Calculated properties

Q: What does r²SCAN with the coupling to phonons give for CaPdIn$_{4}$ (Cmcm, orthorhombic)?
A: The Sommerfeld coefficient γ (r2SCAN, SOC-corrected where applicable) is 6.02 mJ/(mol K²).

Q: What does r²SCAN+rVV10 with HSE06 band edges give for O on S's site in P2TeS6 (R3) (site 9b at -0.01 0.31 0.97, in the growth that favours it most) (remark: further charges may be stable)?
A: The defect formation energy at mid-gap is 0.65 eV.